## tetragonal Zn₂SeTe (I4̄2d)
PET-OMAD-S (machine-learned potential) results
G_VRH: 24.60 GPa
aggregate Young's modulus Y (VRH): 64.20 GPa
energy per atom referenced to the P3m1 structure: -17.56 meV atom⁻¹
νH: 0.305
longitudinal wave velocity of the polycrystalline aggregate: 3.961 km/s
polycrystalline transverse sound velocity: 2.098 km/s

## monoclinic Ho(OH)₂Cl (P2₁/m), T = 300 K
r²SCAN+rVV10 results
lattice thermal conductivity: 5.3 W/m·K
kL (no isotope scattering): 5.4 W/m·K
κL at 100 nm grain size: 3.8 W/m·K
lattice thermal diffusivity (D_lat): 2.2 mm²/s
volumetric heat capacity at constant volume: 2.40 MJ/(m³ K)

## orthorhombic CsCuZrS₃ (Cmcm)
SCAN results
volume: 24.0 Å3/atom

## cubic Co₂FeAl (Fm3̄m)
r2SCAN results
bare conduction-electron plasma energy Ep: 5.73 eV
lowest-energy plasmon: 1.15 eV
extent of the optically clear region above the plasmon energy: 0.00 eV
percentage of solar radiation absorbed by an opaque slab: 42 %
daylight transmission at 10 nm thickness: 10 %
average interband contribution to Im(ε) in the 800–2500 nm range: 3.6